Simulation summary

## tetragonal Ta5Te2 [I4/mmm]
r2SCAN+rVV10 results
formation energy: -0.2 eV/atom

## orthorhombic Sr3CaO4 [Cmmm]
MS-PBEl results
formation energy: -2.7 eV/atom

## trigonal ZrMoSe2Te2 [P-3m1]
PET-OMAD-S (machine-learned potential) results
remark: doubtful: it includes the strain energy of another functional's geometry
formation energy: -0.6 eV/atom

## monoclinic MgAsS3 [C2/m]
r2SCAN+rVV10 results
formation energy: -0.7 eV/atom

## orthorhombic BaRh3GeB [Cmcm]
DFT-r2SCAN results
formation energy: -0.5 eV/atom

## monoclinic Sr2ZrNbO6 [C2/m]
SOGGA11 results
formation energy: -2.6 eV/atom

## tetragonal MgHgS2 [P-4m2]
DFT-r2SCAN results
formation energy: -0.9 eV/atom

## tetragonal Sc2FePd9 [P4/mmm]
DFT-r2SCAN results
formation energy: -0.6 eV/atom

## orthorhombic MnCo2 [Fmmm]
DFT (LDA) results
remark: doubtful: it includes the strain energy of another functional's geometry
formation energy: 0.2 eV/atom

## tetragonal PdNiAuSn [I-4m2]
DFT-PBEsol results
formation energy: -0.2 eV/atom

## triclinic Ag2ZnAuF6 [P-1]
DFT-r2SCAN results
formation energy: -1.5 eV/atom

## hexagonal lithium iodide (LiI) [P63mc]
r2SCAN+rVV10 results
formation energy: -1.4 eV/atom
experiment: LiI (NaCl type, Fm-3m): formation enthalpy = -64.6 kcal/mol (298 K)

## La3MnAl3Si2 [P-62m]
DFT-r2SCAN results
formation energy: -0.6 eV/atom

## tetragonal Ti4NbN5 [I4/mmm]
SCAN+rVV10 results
remark: doubtful: it includes the strain energy of another functional's geometry
formation energy: -1.9 eV/atom

## monoclinic Li4(OH)3Br [P21/m]
DFT-r2SCAN results
formation energy: -1.7 eV/atom

## trigonal Rb3LiTc2O8 [P-3m1]
DFT-r2SCAN results
formation energy: -1.8 eV/atom

## monoclinic Ba3Sr4Ag2 [C2/m]
DFT-r2SCAN results
formation energy: -0.1 eV/atom

## Y2AgGe6 [Amm2]
DFT-PBEsol results
formation energy: -0.4 eV/atom

## tetragonal K2CdGeO4 [I-4]
MACE-MPA-0 (machine-learned potential) results
formation energy: -1.7 eV/atom

## monoclinic Ti2N2O [C2/m]
DFT (LDA) results
remark: doubtful: it includes the strain energy of another functional's geometry
formation energy: -2.3 eV/atom

## tetragonal NaSr2Nb3Ru8Sn5 [P4/mmm]
r2SCAN+rVV10 results
formation energy: -0.4 eV/atom

## orthorhombic KAg2SbSe4 [Ama2]
r2SCAN+rVV10 results
formation energy: -0.4 eV/atom

## C15 CaAl2
r2SCANh results
formation energy: -0.4 eV/atom
experiment: formation enthalpy = -100 kJ/mol

## monoclinic Zr4HfMoN6 [C2/m]
DFT-PBEsol results
formation energy: -1.4 eV/atom

## K11CuSi12O12N12 [P1]
r2SCAN+rVV10 results
formation energy: -1.9 eV/atom

## stannite-type copper cobalt tin selenide
PET-OMat-S (machine-learned potential) results
formation energy: -0.2 eV/atom

## monoclinic LiCuO2 [P21/m]
r2SCAN+U results
formation energy: -1.2 eV/atom

## Sr6TeS4 [Cmcm]
r2SCAN+rVV10 results
formation energy: -2.1 eV/atom

## cubic Cu6CrO8 [Fm-3m]
r2SCAN+U results
formation energy: -1.0 eV/atom

## rhombohedral Tl3CeBi3S8 [R-3m]
r2SCAN+rVV10 results
formation energy: -0.8 eV/atom

## tetragonal lead(II) oxide (PbO) [P4/nmm]
DFT-PBE results
formation energy: -1.1 eV/atom
experiment: formation enthalpy = -52.4 kcal/mol (red, II)

## D022 VNi3
DFT-HSE06 results
formation energy: -0.1 eV/atom